First-principles data

hexagonal Dy3Pd2Hg3 (space group P-62m, #189)
functional: r²SCAN
formation energy: -0.77 eV per atom

orthorhombic NbAs (space group Pnma, #62)
functional: r²SCAN
quadrupole coupling size (As): 47.6 MHz
highest NQR line (As): 25.6 MHz

Mg3N2 (space group Ia-3), interstitial N, in the growth that favours it most
functional: r2SCAN with HSE06 band edges
remark: further charges may be stable
formation energy with Fermi level in mid gap: 3.00 eV

hexagonal BaO (space group P6_3/mmc, #194), under 4 GPa
functional: r²SCAN
lowest optical phonon at the zone centre (negative if imaginary): 66.37 cm⁻¹

tetragonal Pr2CdSi2 (space group P4/mbm, #127)
functional: r²SCAN
formation energy: -0.70 eV per atom

tetragonal ZnIn2Te4 (space group I-42m, #121)
functional: r2SCAN+rVV10 and r2SCAN
hole Frohlich coupling: 0.508
hole polaron binding: 10 meV
hole polaron mass: 0.48 m_e
mean longitudinal polar phonon: 20 meV

Fe2(SO4)3 (space group P21/c)
functional: r2SCAN+U
energy above hull: 0.0 meV/atom
density: 3.18 g/cm³
measured: Fe2(SO4)3 (phase not stated): density = 3.097 g/cm³ (specific gravity at 60/60 F)

trigonal K2Pb2Ge2O7 (space group P-3, #147)
functional: r²SCAN
electronic permittivity: 3.48
ionic permittivity: 7.37
refractive index: 1.86
birefringence: 0.176
reflectance below the gap: 0.091
electronic polarisability: 24.8 Å³ per formula unit

rhombohedral ordered CdSe0.5Te0.5 (space group R3m, #160), ε_[0001] = -2%, uniaxial
functional: r²SCAN
calculated band gap: 0.70 eV

monoclinic C5H6O7U (space group P2_1, #4)
functional: r2SCAN+rVV10
mean Bader basin volume (U): 14.8 Å³
mean Bader basin volume (H): 5.8 Å³
mean Bader basin volume (C): 6.6 Å³
mean Bader basin volume (O): 16.2 Å³

orthorhombic Ag3CuRu2 (space group Amm2, #38), +1.5% biaxial strain parallel to (001), zero out-of-plane strain
functional: LDA
magnetic moment: 0.15 μB per atom

orthorhombic La2GeSb (space group Cmcm, #63)
functional: r2SCAN+rVV10
colour CIELAB (L*): 70
colour CIELAB (a*): 1
colour CIELAB (b*): -2
colour CIELAB (C*): 2

triclinic C12H10Cu3N36O2 (space group P-1, #2)
functional: r2SCAN+rVV10
hole mass (at 12° from b): 46 m_e

3C-SiC(100) with a Cr3Si overlayer
functional: r²SCAN
interface energy: 2.66 J/m²

rhombohedral TlNi2SbO6 (space group R3, #146)
functional: r2SCAN+U
formation energy: -1.31 eV per atom

TlInP2Se6 (space group P-1)
functional: r²SCAN
r2SCAN gap without the coupling: 1.79 eV

tetragonal VFePt2 (space group P4/mmm, #123)
functional: TPSS
remark: doubtful: the run may have ended in a false, metastable or unconverged electronic or spin state
density of states within about 0.4 eV of the Fermi level: 1.133 states/eV per atom
spin polarisation near the Fermi level: 31.46 %
largest spin moment on one atom: 0.515 μB

tetragonal SmTiGe (space group I4/mmm, #139)
functional: r²SCAN
plasma frequency: 2.48 eV
rms Fermi velocity: 3.54 ×10⁵ m/s
resistivity times mean free path: 30.8 ×10⁻¹⁶ Ω m²
lowest plasma frequency: 1.75 eV
highest plasma frequency: 2.77 eV
resistivity times mean free path along best axis: 24.7 ×10⁻¹⁶ Ω m²

tetragonal NbRu2Zn (space group P4/mmm, #123)
functional: r²SCAN
bulk modulus: 232 GPa

monoclinic TaSb2 (space group C2/m, #12)
functional: HSE06 + spin-orbit coupling
undoped conductivity over relaxation time (best conducting, 300 K): 29 ×10¹⁸ per Ω m s
undoped conductivity over relaxation time (best conducting, 600 K): 33 ×10¹⁸ per Ω m s
undoped conductivity over relaxation time (best conducting, 900 K): 38 ×10¹⁸ per Ω m s
undoped conductivity over relaxation time (second, 300 K): 25 ×10¹⁸ per Ω m s
undoped conductivity over relaxation time (second, 600 K): 30 ×10¹⁸ per Ω m s
undoped conductivity over relaxation time (second, 900 K): 36 ×10¹⁸ per Ω m s

monoclinic BaSr2F7 (space group C2/m, #12)
functional: r²SCAN
mean Bader charge (Ba): 1.71 e
mean Bader charge (Sr): 1.74 e
mean Bader charge (F): -0.74 e

rhombohedral ordered CdTe0.25Se0.75 (space group R3m, #160), Se_Cd, Wyckoff position 3a at (0, 0, 0.49), chemical potentials most favourable to the defect
functional: r2SCAN+rVV10 with HSE06 band edges
remark: further charges may be stable
formation energy with Fermi level at valence band top (charge +2): 2.91 eV
formation energy with Fermi level at valence band top (charge +1): 2.44 eV
formation energy with Fermi level at valence band top (charge 0): 2.27 eV
formation energy with Fermi level at valence band top (charge -1): 3.23 eV
formation energy with Fermi level at valence band top (charge -2): 4.20 eV

triclinic Y2W3O12 (space group P-1, #2), compare: structure
functional: RPBE
volume in RPBE: 17.75 Å³ per atom
formation energy in RPBE: -2.553 eV per atom
measured: Y2W3O12 (Pbcn): formation enthalpy = -4740 kJ/mol

Zn0.6875Cd0.3125S0.75Se0.25/GaAs1−xSbx (x = 0.1875) heterostructure, pseudomorphic on GaAs(110)
functional: HSE06 + spin-orbit coupling
hole barrier from the first layer into the second: -1.622 eV
calculated first layer's gap: 2.415 eV
calculated second layer's gap: 1.042 eV

tetragonal Zr8Pt2AgAu (space group I4/mmm, #139)
functional: PBEsol
formation energy: -0.50 eV per atom

cubic Rb6MgF8 (space group Fm-3m, #225)
functional: r²SCAN
electrons per atom (filled shells, Rb 4p): 6.0
band centre from the valence band top (filled shells, Rb 4p): -7.48 eV
electrons per atom (filled shells, F 2p): 5.9
band centre from the valence band top (filled shells, F 2p): -0.61 eV

orthorhombic KCuHfSe2S (space group Cmcm, #63)
functional: r²SCAN
band centre from the valence band top (filled shells, Se 4p): -3.07 eV
electrons per atom (filled shells, S 3p): 4.9
band centre from the valence band top (filled shells, S 3p): -3.84 eV

monoclinic BiSe2 (space group C2/m, #12)
functional: r2SCAN+rVV10
nearest neighbours (Se–Se): 2.42 Å
nearest neighbours (Bi–Se): 2.71 Å

rhombohedral NaZnIn(SO4)3 (space group R3c, #161)
functional: r²SCAN
volume: 13.4 Å³ per atom

Sc2Ir5InSi2 (space group P4/mbm), 193Ir Mössbauer spectrum
functional: r²SCAN
mean isomer shift against Ir metal: -0.23 mm/s

cubic ScGa7 (space group Fm-3m, #225)
functional: r²SCAN
bulk modulus: 69 GPa

tetragonal MgIn2SnAs4 (space group I-42m, #121)
functional: GW (G0W0 from r2SCAN)
calculated band gap: 1.01 eV